| formula | symmetry | system | functional | result |
|---|---|---|---|---|
| AcSbO$_{4}$ | P2$_{1}$/c, monoclinic | - | r2SCAN | E above hull 0.0 meV atom⁻¹; E$_{coh}$ 5.50 eV atom⁻¹; ρ 7.33 g cm⁻³; spin-orbit-corrected formation energy per atom -2.587 eV atom⁻¹ |
| ZnNi9O10 | P-1 | - | r2SCAN+U | V/N 9.2 Å^3/atom |
| Sr$_{6}$Ni$_{5}$O$_{15}$ | R32, rhombohedral | T/K = 600 | r2SCAN+U | size of cubic forces relative to harmonic forces in per cent for classical thermal motion 20; percentage of the inverse lifetime of heat-carrying phonons due to four-phonon collisions 17; percentage of κ$_{lat}$ carried by phonon coherences 46 |
| Ag$_{2}$CdSnBr$_{6}$ | R3, rhombohedral | - | r2SCAN+rVV10 | V$_{zz}$(Cd) 0.37 ×10²¹ V/m²; η of the EFG at Cd 0.00; V$_{zz}$(Sn) 1.11 ×10²¹ V/m²; η of the EFG at Sn 0.00 |